{"compound": "MnNi₅AlGa", "space_group": "Fmm2", "method": "MACE-MPA-0 (machine-learned potential)", "unit cell volume [Å³]": 379.5, "number of atoms in the cell": 32}
{"compound": "Mg₂Ir₅NiB₂", "space_group": "P4/mbm", "method": "PBEsol", "volume of the unit cell (20 atoms) [Å³]": 249.7}
{"compound": "PbCu₂O₂", "space_group": "C2/c", "method": "PBE", "unit cell volume [Å³]": 316.2, "number of formula units Z": 4}
{"compound": "IrCu₃Al₂", "space_group": "Cmmm", "method": "HSE06", "volume of the conventional unit cell (12 atoms) [Å³]": 157.5, "volume per atom [Å³]": 13.13}